According to MACE-MPA-0 (machine-learned potential), Zn<sub>3</sub>MgS<sub>2</sub>Se<sub>2</sub> (R3m, #160) has a unit cell volume (hexagonal axes) of 546.2 Å³ and a number of formula units Z of 3. According to DFT (r2SCAN), Ni<sub>8</sub>Sc<sub>3</sub>Ca (R3m, #160) has a unit cell volume (hexagonal axes) of 495.0 Å³, a number of atoms in the cell of 36 and a volume per atom of 13.75 Å³.